Computed values

Within r²SCAN, Sc substituting for Nb in Nb2Pd9Bi (P4/mmm) (1 in 4) is found to have an a-axis length of 3.987 Å, a lattice parameter c of 12.12 Å, an average bond length at the dopant site (12 nearest neighbors) of 2.803 Å and an atomic volume change ΔΩ/Ω0 of -0.096 %.